Computed values

- Rb2PtI5 (No. 65): r²SCAN+rVV10 states at the Fermi level per eV per atom of its element (Pt 5d) 0.23, states at the Fermi level per eV per atom of its element (I 5p) 0.074
- La2Rh3CuAl4 (No. 115): r2SCAN meta-GGA states at the Fermi level per eV per atom of its element (La 5d) 0.89, states at the Fermi level per eV per atom of its element (La 4f) 0.096, states at the Fermi level per eV per atom of its element (Rh 4d) 0.53, states at the Fermi level per eV per atom of its element (Cu 3d) 0.13, states at the Fermi level per eV per atom of its element (Al 3p) 0.58
- HfTi2Ni2Pd2As4 (No. 6): r2SCAN meta-GGA states at the Fermi level per eV per atom of its element (Hf 5d) 0.15, states at the Fermi level per eV per atom of its element (Ti 3d) 0.26, states at the Fermi level per eV per atom of its element (Ni 3d) 0.13, states at the Fermi level per eV per atom of its element (Pd 4d) 0.057, states at the Fermi level per eV per atom of its element (As 4s) 0.004, states at the Fermi level per eV per atom of its element (As 4p) 0.059
- CaAuIn3 (No. 107): r2SCAN meta-GGA states at the Fermi level per eV per atom of its element (Ca 3d) 0.22, states at the Fermi level per eV per atom of its element (Au 5d) 0.054, states at the Fermi level per eV per atom of its element (In 5s) 0.039, states at the Fermi level per eV per atom of its element (In 5p) 0.30
- Sr8CuAu2 (No. 12): r2SCAN meta-GGA states at the Fermi level per eV per atom of its element (Sr 4d) 0.80, states at the Fermi level per eV per atom of its element (Cu 3d) 0.029, states at the Fermi level per eV per atom of its element (Au 5d) 0.035
- Rh7Pt5 (No. 12): r2SCAN meta-GGA states at the Fermi level per eV per atom of its element (Rh 4d) 1.73, states at the Fermi level per eV per atom of its element (Pt 5d) 1.13
- MnPd5Cu4 (No. 123): r2SCAN meta-GGA states at the Fermi level per eV per atom of its element (Mn 3d) 0.17, states at the Fermi level per eV per atom of its element (Pd 4d) 0.22, states at the Fermi level per eV per atom of its element (Cu 3d) 0.23
- Ca4AuSn3 (P4/mmm): r2SCAN meta-GGA states at the Fermi level per eV per atom of its element (Ca 3d) 0.27, states at the Fermi level per eV per atom of its element (Au 5d) 0.032, states at the Fermi level per eV per atom of its element (Sn 5s) 0.051, states at the Fermi level per eV per atom of its element (Sn 5p) 0.40
- TmPtGe2 (No. 71): r2SCAN meta-GGA states at the Fermi level per eV per atom of its element (Tm 5d) 0.37, states at the Fermi level per eV per atom of its element (Pt 5d) 0.14, states at the Fermi level per eV per atom of its element (Ge 4s) 0.030, states at the Fermi level per eV per atom of its element (Ge 4p) 0.19
- Ba2ScMg3Sn4 (No. 115): r2SCAN meta-GGA states at the Fermi level per eV per atom of its element (Ba 5d) 0.32, states at the Fermi level per eV per atom of its element (Sc 3d) 0.81, states at the Fermi level per eV per atom of its element (Sn 5s) 0.031, states at the Fermi level per eV per atom of its element (Sn 5p) 0.19
- Mn2P (No. 129): r2SCAN meta-GGA states at the Fermi level per eV per atom of its element (Mn 3d) 0.55, states at the Fermi level per eV per atom of its element (P 3p) 0.15
- CeSBr3 (No. 12): r²SCAN+U states at the Fermi level per eV per atom of its element (Ce 5d) 0.021, states at the Fermi level per eV per atom of its element (Ce 4f) 3.44, states at the Fermi level per eV per atom of its element (S 3p) 0.31, states at the Fermi level per eV per atom of its element (Br 4p) 0.13
- TaBe (No. 63): r2SCAN meta-GGA states at the Fermi level per eV per atom of its element (Ta 5d) 0.91
- InSe2 (No. 63): r2SCAN meta-GGA states at the Fermi level per eV per atom of its element (In 5s) 0.002, states at the Fermi level per eV per atom of its element (In 5p) 0.008, states at the Fermi level per eV per atom of its element (Se 4p) 0.23
- Sm2NiGa9Ge2 (No. 129): r2SCAN meta-GGA states at the Fermi level per eV per atom of its element (Sm 5d) 0.32, states at the Fermi level per eV per atom of its element (Ni 3d) 0.27, states at the Fermi level per eV per atom of its element (Ga 4s) 0.032, states at the Fermi level per eV per atom of its element (Ga 4p) 0.17, states at the Fermi level per eV per atom of its element (Ge 4s) 0.026, states at the Fermi level per eV per atom of its element (Ge 4p) 0.12
- ZrNbFe2 (Fm-3m): r2SCAN meta-GGA states at the Fermi level per eV per atom of its element (Zr 4d) 0.59, states at the Fermi level per eV per atom of its element (Nb 4d) 0.74, states at the Fermi level per eV per atom of its element (Fe 3d) 0.57